Calculated properties

Formula, Symmetry, Functional, Volume of the conventional unit cell (10 atoms) [Å³]
tetragonal Ba-In-Ag-Zn compound BaIn2AgZn, "I4mm, No. 107", SevenNet-l3i5 (machine-learned potential), 268.9